When Ir2MgLa2 (space group P4/mbm, tetragonal) is calculated with r2SCAN, the colour parameter L* is 80, the color coordinate a* is 0.00, the CIELAB b* is 0.00 and the CIELAB chroma C* is 0.00.
When SnAu2Te3 (space group P-3m1, trigonal) is calculated with r2SCAN+rVV10, the colour parameter L* is 88, the color coordinate a* is 2, the CIELAB b* is 2 and the CIELAB chroma C* is 3.
We ran r2SCAN on InPtCa (space group P-62m, hexagonal) and found that its colour parameter L* is 81, its color coordinate a* is -2, its CIELAB b* is 14 and its CIELAB chroma C* is 15.
When BaSrPt8B2 (space group P6/mmm) is calculated with r2SCAN, the colour parameter L* is 79, the color coordinate a* is -3, the CIELAB b* is 7 and the CIELAB chroma C* is 8.
When IrRu2V (space group P1, triclinic) is calculated with r2SCAN, the colour parameter L* is 86, the color coordinate a* is -1, the CIELAB b* is -2 and the CIELAB chroma C* is 2.
We ran r2SCAN on Zn10MgCa (space group Pmmm, orthorhombic) and found that its colour parameter L* is 85, its color coordinate a* is 0.00, its CIELAB b* is -3 and its CIELAB chroma C* is 3.
When Al2Pt8Nb (space group C2/m, monoclinic) is calculated with r2SCAN, the colour parameter L* is 82, the color coordinate a* is -1, the CIELAB b* is 0.00 and the CIELAB chroma C* is 1.
We ran r2SCAN on Sc2PdPt2Zn (space group Ibam) and found that its colour parameter L* is 81, its color coordinate a* is 0.00, its CIELAB b* is 5 and its CIELAB chroma C* is 5.
We ran r2SCAN on Rh2MgSc (space group Fm-3m, cubic) and found that its colour parameter L* is 77, its color coordinate a* is -3, its CIELAB b* is 6 and its CIELAB chroma C* is 7.
When YZrPd2 (space group Amm2) is calculated with r2SCAN, the colour parameter L* is 77, the color coordinate a* is 0.00, the CIELAB b* is 7 and the CIELAB chroma C* is 7.
We ran r2SCAN on PdLuAs (space group P-62m, hexagonal) and found that its colour parameter L* is 72, its color coordinate a* is 3, its CIELAB b* is 1 and its CIELAB chroma C* is 3.
When Ga2InY (space group P4/mmm, tetragonal) is calculated with r2SCAN, the colour parameter L* is 87, the color coordinate a* is -2, the CIELAB b* is 1 and the CIELAB chroma C* is 3.
When Pd2GeSi (space group Pmc21) is calculated with r2SCAN, the colour parameter L* is 77, the color coordinate a* is 0.00, the CIELAB b* is -2 and the CIELAB chroma C* is 2.
We ran r2SCAN on TaRhGa (space group P-62m) and found that its colour parameter L* is 79, its color coordinate a* is 0.00, its CIELAB b* is 0.00 and its CIELAB chroma C* is 0.00.
We ran r2SCAN on Pd6Y2Sb3 (space group P-62m, hexagonal) and found that its colour parameter L* is 79, its color coordinate a* is -1, its CIELAB b* is 6 and its CIELAB chroma C* is 6.
When Pd2Mg4Ca (space group P4_2/mnm, tetragonal) is calculated with r2SCAN, the colour parameter L* is 89, the color coordinate a* is -2, the CIELAB b* is 9 and the CIELAB chroma C* is 9.
We ran r2SCAN on In3Au5 (space group Cmmm, orthorhombic) and found that its colour parameter L* is 91, its color coordinate a* is 0.00, its CIELAB b* is 2 and its CIELAB chroma C* is 2.
When Ru2CaGe2 (space group I4/mmm, tetragonal) is calculated with r2SCAN, the colour parameter L* is 72, the color coordinate a* is 1, the CIELAB b* is 4 and the CIELAB chroma C* is 4.
We ran r2SCAN on Mg3IrCu2In3 (space group P-62m) and found that its colour parameter L* is 86, its color coordinate a* is 0.00, its CIELAB b* is 4 and its CIELAB chroma C* is 4.
When BiHf8 (space group I4/mmm, tetragonal) is calculated with r2SCAN, the colour parameter L* is 77, the color coordinate a* is -2, the CIELAB b* is 2 and the CIELAB chroma C* is 3.
We ran r2SCAN on Zr2Sb (space group P-62m, hexagonal) and found that its colour parameter L* is 78, its color coordinate a* is 6, its CIELAB b* is 17 and its CIELAB chroma C* is 18.
When Zn3Pt2Sr4 (space group C2/m, monoclinic) is calculated with r2SCAN, the colour parameter L* is 80, the color coordinate a* is -2, the CIELAB b* is 10 and the CIELAB chroma C* is 10.
We ran r2SCAN on AgAuF2 (space group R-3m) and found that its colour parameter L* is 53, its color coordinate a* is 1, its CIELAB b* is -9 and its CIELAB chroma C* is 9.
We ran r2SCAN on Ru3Sc3GeAs2 (space group P-62m, hexagonal) and found that its colour parameter L* is 74, its color coordinate a* is 1, its CIELAB b* is -2 and its CIELAB chroma C* is 2.
When MgZr5Al3 (space group P63/mcm) is calculated with r2SCAN, the colour parameter L* is 78, the color coordinate a* is -3, the CIELAB b* is 1 and the CIELAB chroma C* is 3.
When CuNi2La (space group R3m, rhombohedral) is calculated with r2SCAN, the colour parameter L* is 79, the color coordinate a* is -2, the CIELAB b* is -1 and the CIELAB chroma C* is 2.
When Zr5GeSb2 (space group I4/mcm, tetragonal) is calculated with r2SCAN, the colour parameter L* is 73, the color coordinate a* is 5, the CIELAB b* is 3 and the CIELAB chroma C* is 5.
We ran r2SCAN on AuAg2Sr (space group Cmcm, orthorhombic) and found that its colour parameter L* is 83, its color coordinate a* is 3, its CIELAB b* is -2 and its CIELAB chroma C* is 3.
When CuNi4Ge (space group C2/m, monoclinic) is calculated with r2SCAN, the colour parameter L* is 80, the color coordinate a* is 2, the CIELAB b* is 4 and the CIELAB chroma C* is 5.
When Al2Cu4La (space group I4/mmm, tetragonal) is calculated with r2SCAN, the colour parameter L* is 80, the color coordinate a* is -1, the CIELAB b* is -2 and the CIELAB chroma C* is 2.
We ran r2SCAN on MoWV (space group Cm, monoclinic) and found that its colour parameter L* is 80, its color coordinate a* is 1, its CIELAB b* is -1 and its CIELAB chroma C* is 1.